DFT results

compound  space group  case  method  remark  result
Ca2Ga2O5  No. 46  -  r²SCAN  without LO-TO splitting  highest Γ-point phonon frequency 754 cm-1
CaP2SrZn  No. 36  -  r²SCAN  -  E_f -1.11 eV/atom
TiPdGe  P-6m2  -  GGA-PBEsol  -  stiffness matrix element C33 224.8 GPa; stiffness matrix element C44 60.56 GPa; Poisson's ratio νH in the Hill approximation 0.324; polycrystalline longitudinal sound velocity 5.492 km/s; vt (polycrystal) 2.802 km/s; Debye temperature from elastic constants 378.6 K
Ge2La2Ni  No. 12  -  r²SCAN  -  mean Bader effective charge QB of La 1.33 e; mean Bader effective charge QB of Ni -0.60 e; mean Bader effective charge QB of Ge -1.03 e
Bi2PaRb2S6  No. 12  -  r²SCAN+rVV10  -  absolute value of the spin moment μS at the Pa site (SOC included) 0.81 μ_B; total spin moment M_spin with spin–orbit coupling (SOC) 0.90 μB per formula unit
ordered Ba0.25Sr0.75CoO3  No. 1  -  r²SCAN+U  -  Weiss temperature θW -11 K
AsBrCa2  No. 15  -  r²SCAN+rVV10  -  atomic volume 27.4 Å3/atom
AlNd2Rh2  No. 43  -  r²SCAN  -  mass per unit volume 7.99 g/cm^3; energy above the lowest-energy combination of other phases 17 meV/atom; total density of states (TDOS) at EF 0.57 per eV per atom
Ti4Mo2C3P3  C2/c  -  r²SCAN  -  CIELAB lightness 76; colour parameter a* 1; CIE 1976 b* coordinate 2; C* 2
Cu2Hf3Os  No. 164  (20-21) surface  r²SCAN  -  specific surface energy 2.14 J/m2
GaSnTa  No. 129  -  r²SCAN  -  E_f 0.12 eV/atom
AtLa2NO  No. 12  -  r²SCAN+rVV10  -  electron density-of-states effective mass 0.47 m0; effective density of states in the conduction band at 300 K 8e+18 cm⁻³; spacing of the two lowest CBs 0.80 eV; effective hole mass 6.3 m0; valence band DOS mass 11 m0; effective valence band density of states (300 K) 8.6e+20 cm⁻³
Pd4CoIr7  C2  -  HSEsol  -  computed E_gap 0.00 eV
CdPb4S2Se3  No. 166  -  GGA-PBEsol  -  stiffness matrix element C13 46.74 GPa; stiffness matrix element C33 83.14 GPa; stiffness matrix element C44 34.55 GPa; Poisson's ratio νH in the Hill approximation 0.312; polycrystalline longitudinal sound velocity 3.440 km/s; vt (polycrystal) 1.799 km/s
amorphous As44Ga20Se36  -  -  r²SCAN+rVV10  a learned potential made the glass; this method failed its lab check; its conductivities tend to be low  harmonic (Allen-Feldman) thermal conductivity at 100 K 0.152 W/mK; harmonic (Allen-Feldman) thermal conductivity at 150 K 0.165 W/mK; harmonic (Allen-Feldman) thermal conductivity at 200 K 0.170 W/mK; harmonic (Allen-Feldman) thermal conductivity at 250 K 0.173 W/mK; harmonic (Allen-Feldman) thermal conductivity at 400 K 0.176 W/mK; harmonic (Allen-Feldman) thermal conductivity at 500 K 0.176 W/mK
ordered WS1.5Se0.5  No. 8  -  r²SCAN+D3(BJ)  -  distance from tungsten to the closest atom in its first coordination shell 2.399 Å; d_max from W to its first coordination shell 2.529 Å